DFT results

CoSCl (space group C2/m) was studied in rev-vdW-DF2, where its mean distance from the Co site to its 8 nearest neighbours equals 2.512 Å.
Within r²SCAN+rVV10, rock-salt barium selenide (space group Fm-3m) is found to have a vibrational free energy (50 K) of 17 meV/atom, a vibrational free energy (100 K) of 10 meV/atom, a vibrational free energy (200 K) of -20 meV/atom, a vibrational free energy (298 K) of -61 meV/atom, a vibrational free energy (600 K) of -232 meV/atom and a vibrational free energy (1000 K) of -520 meV/atom.
Within HSE06, Mo2AuC (molybdenum gold carbide) (space group P63/mmc) is found to have a formation energy of 0.1 eV per atom.
V(CO3)2 (vanadium(IV) carbonate) (space group P21/c) was studied in r²SCAN+U (remark: without LO-TO splitting), where its highest zone-center phonon equals 1584 cm⁻¹.
Within HSE06, La6C2InSb (space group Fm-3m) is found to have a calculated band gap of 0.0 eV.
Within r²SCAN+U, Cu(VO)2(PO4)2 (space group P21/c) is found to have an electrons per atom (filled shells, Cu 3d) of 9.2, a band centre from the valence band top (filled shells, Cu 3d) of -2.77 eV, an electrons per atom (filled shells, V 3d) of 3.0, a band centre from the valence band top (filled shells, V 3d) of -3.62 eV, an electrons per atom (filled shells, P 3p) of 1.0 and a band centre from the valence band top (filled shells, P 3p) of -6.49 eV.
intermetallic MgTiNb (space group Cmme) was studied in r²SCAN, where its volume equals 19 Å³ per atom.
Within r²SCAN+U, Ag3CrF7 (silver chromium fluoride) (space group Cmmm) is found to have an electrons per atom (filled shells, Ag 4d) of 9.7, a band centre from the Fermi level (filled shells, Ag 4d) of -1.64 eV, an electrons per atom (filled shells, Cr 3d) of 3.8, a band centre from the Fermi level (filled shells, Cr 3d) of -2.97 eV, an electrons per atom (filled shells, F 2p) of 5.7 and a band centre from the Fermi level (filled shells, F 2p) of -4.51 eV.
BaRuAs (space group P4/nmm) (+2% biaxial strain in the (001) plane) was studied in PET-OMat-S (machine-learned potential), where its energy relative to the unstrained cell equals 8.818 meV/atom and its mean in-plane stress, positive in tension equals 2.434 GPa.
Rb2CaMnBr6 (rubidium calcium manganese bromide) (space group R-3) was studied in r²SCAN+U+rVV10, where its hole mass (in the ab plane) equals 19 m_e and its hole mass (along c) equals 9.0 m_e.
intermetallic Mg7Ag2Au2 (space group Imm2) was studied in r²SCAN, where its wavelength (dip in reflectance) equals 610 nm and its reflectance (dip in reflectance) equals 69 %.
Within EAM (force field), intermetallic Fe4Pt5Ni (space group P4/mmm) (remark: without LO-TO splitting) is found to have a highest zone-center phonon of 238 cm⁻¹.